Simulation summary

Crystal, Space group, System, Functional, Result
MgZnO2, Pmc2_1, temperature: 300 K, r²SCAN, lattice component of thermal conductivity (κ_l) 33 W m-1 K-1; lattice thermal conductivity κ_l in the absence of isotopic disorder 35 W m-1 K-1; κ_L at 100 nm grain size 16 W m-1 K-1; phonon thermal diffusivity D_ph 12 mm²/s; C_V 2.68 MJ/(m³ K); heat-capacity-weighted relative anharmonic linewidth (% of phonon frequency) 0.83
TaSbO5, C2/c, temperature: 300 K, r²SCAN, κ_ph ∥ a 8.1 W m-1 K-1; lattice thermal conductivity along [010] 3.6 W m-1 K-1; κ_ph ∥ c 2.2 W m-1 K-1
AlPoBr, P2_1/c, temperature: 300 K, r²SCAN+rVV10, κ_ph ∥ a 0.49 W m-1 K-1; lattice thermal conductivity along [010] 1.6 W m-1 K-1; κ_ph ∥ c 1.1 W m-1 K-1
Ag2FeGeSe4, Pmn2_1, temperature: 300 K, r²SCAN, κ_ph ∥ a 1.1 W m-1 K-1; lattice thermal conductivity along [010] 0.73 W m-1 K-1; κ_ph ∥ c 0.99 W m-1 K-1
alpha-VO(TeO3), P21/c, at 300 K, r²SCAN+U, lattice component of thermal conductivity (κ_l) 7.7 W m-1 K-1; lattice thermal conductivity κ_l in the absence of isotopic disorder 7.7 W m-1 K-1; κ_L at 100 nm grain size 4.5 W m-1 K-1; phonon thermal diffusivity D_ph 3.2 mm²/s; C_V 2.42 MJ/(m³ K); heat-capacity-weighted relative anharmonic linewidth (% of phonon frequency) 1.4
BaAlSi4O3N5, Cmc2_1, temperature: 600 K, r²SCAN, lattice component of thermal conductivity (κ_l) 2.2 W m-1 K-1; lattice thermal conductivity κ_l in the absence of isotopic disorder 2.2 W m-1 K-1; κ_L at 100 nm grain size 2.1 W m-1 K-1; phonon thermal diffusivity D_ph 0.80 mm²/s; C_V 2.72 MJ/(m³ K); heat-capacity-weighted relative anharmonic linewidth (% of phonon frequency) 4.4
Sr2MnO3F, P4/nmm, temperature: 300 K, r²SCAN+U, lattice component of thermal conductivity (κ_l) 3.0 W m-1 K-1; lattice thermal conductivity κ_l in the absence of isotopic disorder 3.0 W m-1 K-1; κ_L at 100 nm grain size 2.5 W m-1 K-1; phonon thermal diffusivity D_ph 1.2 mm²/s; C_V 2.54 MJ/(m³ K); heat-capacity-weighted relative anharmonic linewidth (% of phonon frequency) 5.2
Rb2S2, Immm, at 300 K, r²SCAN+rVV10, κ_ph ∥ a 3.5 W m-1 K-1; lattice thermal conductivity along [010] 1.6 W m-1 K-1; κ_ph ∥ c 1.9 W m-1 K-1
Sr2CaSe3, P-3m1, temperature: 300 K, r²SCAN+rVV10, κ_ph ∥ a 9.0 W m-1 K-1; lattice thermal conductivity along [010] 9.0 W m-1 K-1; κ_ph ∥ c 8.9 W m-1 K-1